According to r2SCAN+SOC, the strontium iridium platinum germanide Sr$_2$IrPtGe$_6$ [Amm2] has a cell volume of 407.7 Å³ and a number of atoms in the cell of 20.
According to r2SCAN, Sn$_4$PbGeTe$_6$ [C2/m] has a cell volume (24 atoms) of 763.6 Å³ and a volume per atom of 31.82 Å³.
According to PBEsol, Ga$_3$NSb$_2$ [I$\bar{4}$m2] has a cell volume of 260.6 Å³ and a number of atoms in the cell of 12.
At the r2SCAN+rVV10 level, the calcium gallium iodide CaGa$_2$I$_6$ [R3] shows a cell volume (hexagonal axes, Z = 3) of 1072 Å³.